Zr2VSi2Ge in Cmmm by PBEsol+SOC (remark: another spin order may be lower) -> M_tot per f.u. 0.82 μ_B
TaNbIr in Cmmm by DFT (r2SCAN) -> total magnetic moment 0.00 μB per formula unit